zinc orthoborate [Pnnm, No. 58] by HSE06 -> cell volume V 209.9 Å³, number of formula units Z 2
C4H5N3O5 [P-1, No. 2] by r2SCAN+rVV10 -> cell volume V 311.4 Å³, number of formula units Z 2
intermetallic Mg4IrPt3 [P4/mmm, No. 123] by r²SCAN -> cell volume V (8 atoms) 121.7 Å³
Pb(OH)Cl [P63mc] by r²SCAN -> cell volume V 150.6 Å³, number of atoms in the cell 8, volume per atom 18.82 Å³
intermetallic Dy2Co2Pb [P4/mbm, No. 127] by PBE -> cell volume V 205.3 Å³, number of formula units Z 2
Sr5CaAs4P2 [Amm2, No. 38] by PBEsol -> cell volume V (24 atoms) 679.0 Å³
rock-salt cadmium selenide by rSCAN -> cell volume V 183.2 Å³, number of atoms in the cell 8
strontium nickel copper antimonide (Sr2NiCuSb2) [P-6m2, No. 187] by AM05 -> cell volume V (6 atoms) 150.8 Å³
intermetallic Os7Ga12Al12 [Pm-3, No. 200] by r²SCAN -> cell volume V (31 atoms) 474.9 Å³, volume per atom 15.32 Å³
sodium gold barium telluride (NaAuBaTe2) [P2/c, No. 13] by PBEsol -> cell volume V 345.4 Å³, number of formula units Z 2
ScNi5Al4 [P4/mmm] by HISS+SOC -> cell volume V 123.7 Å³, number of atoms in the cell 10, volume per atom 12.37 Å³
K2Li2TiTe4 [C222] by HSE06 -> cell volume V 603.7 Å³, number of atoms in the cell 18
copper gallium germanide (Cu12Ga3Ge) [Fmm2, No. 42] by MACE-MPA-0 (machine-learned potential) -> cell volume V 811.8 Å³, number of formula units Z 4
calcium yttrium telluride (CaY6Te8) [Fm-3m, No. 225] by r2SCAN+rVV10 -> cell volume V (60 atoms) 1844 Å³
pyrochlore indium germanate by MACE-MPA-0 (machine-learned potential) -> cell volume V 961.4 Å³, number of formula units Z 8, volume per atom 10.92 Å³
lithium gold carbide (Li3AuC4) [R32, No. 155] by r²SCAN -> cell volume V (hexagonal axes, 24 atoms) 322.1 Å³, volume per atom 13.42 Å³
intermetallic Ir2Co5Ni3 [P3m1, No. 156] by PBEsol -> cell volume V (Z = 1) 114.3 Å³
β-lithium phosphate by r²SCAN -> cell volume V 153.3 Å³, number of formula units Z 2
güggenite (MgCu2O3) by PBEsol -> cell volume V 119.8 Å³, number of formula units Z 2
Cu3O2(SO4) [P21, No. 4] by r2SCAN+U -> cell volume V 222.4 Å³, number of atoms in the cell 20
mercury zinc selenide (HgZnSe2) [P-4m2, No. 115] by r2SCAN+rVV10 -> cell volume V 102.0 Å³, number of formula units Z 1
Mg8Sb3AsN2 [Amm2, No. 38] by r²SCAN -> cell volume V 523.1 Å³, number of formula units Z 2
MgInN2 [I-42d] by r2SCAN+rVV10 -> cell volume V 230.4 Å³, number of atoms in the cell 16, volume per atom 14.40 Å³
copper metavanadate [P-1, No. 2] by r²SCAN -> cell volume V (18 atoms) 247.3 Å³